tetragonal ordered InTe₀.₅Se₀.₅ in #123 was studied in r2SCAN, where its unit cell volume (4 atoms) equals 104.6 Å³.